CrTa2Se6 in C2/m, (10-1) surface, ending in half a plane of Se over Se, Ta, half a plane of Se and Cr by r2SCAN+rVV10 => workfunction 5.03 eV
(0 0 1) CoPd2Ni5 surface in Immm, 15.0 Å thin film by BEEF-vdW => workfunction 4.88 eV
(2 1 1) YMnAl surface in Imma by r²SCAN => workfunction 3.68 eV
(3 1 1) L12 Pt3Sn surface, 3.6 Å thin film by r²SCAN => workfunction 4.92 eV
(10-11) B35 CoSn surface, a half layer of Co termination above Sn by r²SCAN => workfunction 4.33 eV
(1 0 1) Sc2WAl3 surface in Cmcm by r²SCAN => workfunction 3.78 eV
(1 0 0) Heusler Co2HfGa surface, a half layer of Co termination above HfGa by r²SCAN => workfunction 4.17 eV
(1 0 1) Ti5Mn3 surface in P4/mmm, Ti termination above Ti, Ti, Ti and Ti by r²SCAN => workfunction 3.58 eV
(1 1 0) Sr2MgZn surface in P4/mmm, 8.2 Å thin film by r2SCAN+SOC => workfunction 2.67 eV
(3 0 1) CsPd2Rh2O8 surface in P42/m by r²SCAN => workfunction 4.68 eV
(1 0 0) CuIn2PSe2 surface in I-4m2, CuIn2PSe2 termination above CuIn2PSe2 by r2SCAN+rVV10 => workfunction 4.49 eV
(11-20) CoPt2Ni2Si4 surface in P3m1, 3.9 Å thin film by DFT-LDA => workfunction 5.06 eV